Calculated properties

tetragonal Sr$_{2}$AgGa$_{4}$Ge$_{3}$ (#115) by DFT (r2SCAN) => cell volume per atom 21.7 Å^3/atom
orthorhombic arsenic dioxide (#62), conduction electrons by r²SCAN + SOC => max. power factor/τ (T = 300 K) 12 ×10¹⁰ W/(m K² s), max. power factor/τ (T = 600 K) 24 ×10¹⁰ W/(m K² s), max. power factor/τ (T = 900 K) 36 ×10¹⁰ W/(m K² s)